Calculated properties

Crystal  Symmetry  Functional  Permittivity at 633 nm (ε1)  Permittivity at 633 nm (ε2)
Ta$_{3}$Ir$_{4}$Ga  Pmmm  r2SCAN meta-GGA  10  20
Ni$_{7}$Ge$_{4}$  P-6m2  r2SCAN meta-GGA  -2.3  12
inverse perovskite Yb$_{3}$PbO  -  r2SCAN meta-GGA  5.5  12
CaMg$_{9}$Pt$_{2}$  I4$_{1}$/amd  r2SCAN meta-GGA  -16  13
CaLaNiSi  R3m  r²SCAN+rVV10  -3.3  11
Ca$_{2}$La$_{3}$Ir$_{2}$  C2/m  r2SCAN meta-GGA  -3.3  12
CaPd4Zn2In  R-3m  r2SCAN meta-GGA  -6.2  8.4
Ca4Ga3Al  Pmm2  r2SCAN meta-GGA  -6.1  15
ordered Sr$_{0.5}$Ca$_{0.5}$Ge  Pmc2$_{1}$  r2SCAN meta-GGA  18  10
PrIrIn$_{5}$  P4/mmm  r2SCAN meta-GGA  1.8  23
ZrRh$_{3}$In$_{2}$  Cmmm  r2SCAN meta-GGA  6.4  18
Rh2CuZn  Cm  r2SCAN meta-GGA  -2.8  28
YPd$_{6}$Cu$_{6}$  Immm  r2SCAN meta-GGA  -5.4  19
AuTe2Se  C2/m  r²SCAN+rVV10  -27  19
Ca$_{2}$Au$_{2}$Zn$_{3}$  C2/m  r2SCAN meta-GGA  -12  14
Zr$_{5}$C$_{3}$N$_{2}$  R-3m  r2SCAN meta-GGA  1.1  4.4
Ni12ZnB5  Immm  r2SCAN meta-GGA  -6.9  22
Ta$_{2}$Co  I4/mcm  r2SCAN meta-GGA  -1.5  28
NbIr$_{3}$  P6$_{3}$/mmc  r2SCAN meta-GGA  20  30
Sr$_{2}$LaAg$_{2}$  P4/mbm  r2SCAN meta-GGA  -5.9  13
Pd$_{3}$Be  Cmcm  r2SCAN meta-GGA  -8.0  21
YbHgSn  P6$_{3}$mc  r2SCAN meta-GGA  23  24
YCu$_{2}$F$_{8}$  I422  r2SCAN meta-GGA  2.8  0.10
Au$_{2}$MnAl  P4/mmm  r2SCAN meta-GGA  -7.3  25